We ran optB88-vdW on CuCdZn2O4 (space group #6) and found that its unit cell volume is 102.6 Å³, its number of formula units Z is 1 and its volume per atom is 12.82 Å³.
We ran r²SCAN on Ba2MgTeO6 (space group #164) and found that its unit cell volume (30 atoms) is 414.6 Å³.
We ran GGA-PBEsol on MgCd3S3Se (space group #156) and found that its unit cell volume (8 atoms) is 200.1 Å³.
We ran MS2 on PtCu3 (space group Pm-3m) and found that its unit cell volume is 48.78 Å³, its number of formula units Z is 1 and its volume per atom is 12.19 Å³.
We ran r²SCAN on LaPt4Si12 (space group Im-3) and found that its unit cell volume is 587.9 Å³ and its number of atoms in the cell is 34.
When iron monosulfide (FeS) (space group #194) is calculated with r²SCAN (remark: doubtful: a missing or small moment may come from starting with too little spin, or none), the unit cell volume (4 atoms) is 48.88 Å³.
We ran r²SCAN on bismuth cuprate (Bi2CuO4) (space group #108) and found that its unit cell volume is 434.0 Å³ and its number of atoms in the cell is 28.
When KLiHfTe3 (space group #63) is calculated with r²SCAN, the unit cell volume is 728.2 Å³ and the number of atoms in the cell is 24.
We ran HSE on Hf2SnC MAX phase (space group P63/mmc) and found that its unit cell volume is 138.5 Å³ and its number of formula units Z is 2.
We ran GGA-PBEsol on Ti4FeRh (space group #123) and found that its unit cell volume (6 atoms) is 85.85 Å³.
We ran r²SCAN on Mg4Rh5In (space group R-3m) and found that its unit cell volume (hexagonal axes, 30 atoms) is 453.0 Å³.
We ran PET-OMat-S (machine-learned potential) on LaYCu4Si4 (space group #65) and found that its unit cell volume (20 atoms) is 329.3 Å³.